## CN in Pnnm
PET-OMAD-S+D3(BJ) (machine-learned potential) results
unit-cell volume: 48.90 Å³
number of atoms in the cell: 8

## SnSi3 in Pmmn
SCAN0 results
cell volume (8 atoms): 183.3 Å³
volume per atom: 22.92 Å³

## SnGeSe2 in Fd-3m
r2SCAN meta-GGA results
unit cell volume: 1574 Å³
number of atoms in the cell: 64

## SrIrGaO6 in P312
GGA-PBEsol results
unit cell volume (Z = 1): 122.0 Å³

## Zn3BeSe4 in I-42m
DFT-LDA results
unit cell volume: 322.4 Å³
number of atoms in the cell: 16

## face-centered cubic palladium
PET-OMat-S (machine-learned potential) results
volume of the conventional unit cell (4 atoms): 61.31 Å³

## VNi8 in I4/mmm
GGA-PBEsol results
cell volume (Z = 2): 189.1 Å³

## MgIn2Ga in I-4m2
r2SCAN meta-GGA results
unit cell volume: 178.2 Å³
number of formula units Z: 2
volume per atom: 22.28 Å³